Simulation summary

When molybdenum diboride (#194) is calculated with r2SCAN meta-GGA, the cell volume is 109.4 Å³ and the number of formula units Z is 4.
When SbAl2P3 (P3m1) is calculated with PET-MAD-S 1.6 (machine-learned potential), the cell volume (6 atoms) is 142.1 Å³.
We ran SevenNet-l3i5+D3(BJ) (machine-learned potential) on Sr2NaAsO (#123) and found that its cell volume (5 atoms) is 112.0 Å³.
When C7H11N3O3 (#2) is calculated with r2SCAN+rVV10, the cell volume (48 atoms) is 410.9 Å³.